monoclinic hafnium(IV) oxide, Ca-for-Hf substitution next to a Sc-for-Hf substitution / HSE06 (remark: the host may rearrange around Ca_Hf–Sc_Hf(0); the host may rearrange around Ca_Hf(0)) / binding energy Eb (Ca_Hf^{0} + Sc_Hf^{0} ⇌ (Ca_Hf-Sc_Hf)^{0}, positive means attraction): 0.84 eV